{"compound": "triclinic HAsOI2", "space_group": "P-1, triclinic", "method": "r²SCAN+D4", "net moment [μB per formula unit]": 0.00}
{"compound": "tetragonal SmAuGa3", "space_group": "I-4m2, tetragonal", "method": "GGA-PBE", "remark": "another spin order may be lower", "total spin moment per formula unit [μB]": 5.81}
{"compound": "monoclinic PrCoC2", "space_group": "Cc, monoclinic", "method": "PBEsol+SOC", "remark": "other calculations of this phase find no net moment", "net moment [μB per formula unit]": 1.83}
{"compound": "orthorhombic EuHfO2(PO4)", "space_group": "Fmm2, orthorhombic", "method": "r²SCAN", "remark": "the magnetic order is undecided", "magnetic moment [μB/formula unit]": 6.00}
{"compound": "monoclinic Ca2Zn2SiN4", "space_group": "C2/m, monoclinic", "method": "r²SCAN", "total spin moment [μB per formula unit]": 0.00}
{"compound": "Bi2SiO5", "space_group": "Cmc21", "method": "r²SCAN", "net moment [μB/formula unit]": 0.00}
{"compound": "trigonal CaMn2Bi2", "space_group": "P-3m1, trigonal", "method": "r²SCAN+SOC", "remark": "not the ground state", "total spin moment [μB/formula unit]": 9.81}
{"compound": "Zn2Ti2O5", "space_group": "Cmc21", "method": "r²SCAN+U", "magnetic moment [μB per formula unit]": 0.00}
{"compound": "trigonal CoAg4Cu5", "space_group": "P3m1, trigonal", "method": "GGA-PBEsol", "remark": "another spin order may be lower", "net magnetic moment [μB/formula unit]": 1.71}
{"compound": "cubic FeN", "space_group": "F-43m, cubic", "method": "r²SCAN", "magnetic moment per formula unit [μB]": 0.00}
{"compound": "rhombohedral Mn5Si", "space_group": "R32, rhombohedral", "method": "HISS", "remark": "another spin order may be lower", "magnetic moment [μB per formula unit]": 21.03}
{"compound": "Fe2PdSn", "space_group": "P3m1", "method": "r²SCAN", "remark": "the magnetic order is undecided", "net moment [μB/formula unit]": 0.00}
{"compound": "NaLaMgH6", "space_group": "P3", "method": "r²SCAN", "magnetic moment [μB/formula unit]": 0.00}
{"compound": "triclinic Cu2ZnSiTe3S", "space_group": "P1, triclinic", "method": "r²SCAN", "magnetic moment [μB per formula unit]": 0.00}
{"compound": "rhombohedral NaSbBr6", "space_group": "R-3, rhombohedral", "method": "r²SCAN+rVV10", "total magnetic moment [μB per formula unit]": 0.00}
{"compound": "monoclinic Mn2MoO4", "space_group": "C2/m, monoclinic", "method": "r²SCAN+U", "total magnetic moment [μB/formula unit]": 2.00}
{"compound": "Y3In2Ga3O12 garnet", "method": "HSE", "net moment per formula unit [μB]": 0.00}
{"compound": "orthorhombic MnRu3", "space_group": "Pmmm, orthorhombic", "method": "rSCAN", "remark": "doubtful; another spin order may be lower", "net moment [μB per formula unit]": 2.33}
{"compound": "orthorhombic La3In2Se5", "space_group": "Cmmm, orthorhombic", "method": "rev-vdW-DF2", "magnetic moment per formula unit [μB]": 0.00}
{"compound": "monoclinic TiWO4", "space_group": "P2_1/c, monoclinic", "method": "r²SCAN+rVV10", "total magnetic moment [μB per formula unit]": 0.00}
{"compound": "orthorhombic BSCl", "space_group": "Amm2, orthorhombic", "method": "rev-vdW-DF2", "net magnetic moment [μB per formula unit]": 0.00}
{"compound": "rhombohedral Li2ZrF6", "space_group": "R-3, rhombohedral", "method": "HSE06+D3", "magnetic moment per formula unit [μB]": 0.00}
{"compound": "triclinic Bi3CoO6", "space_group": "P1, triclinic", "method": "r²SCAN", "total magnetic moment [μB/formula unit]": 0.00}
{"compound": "tetragonal MnPt14Sn", "space_group": "P4/mmm, tetragonal", "method": "GGA-PBEsol", "remark": "another spin order may be lower", "total magnetic moment [μB/formula unit]": 4.26}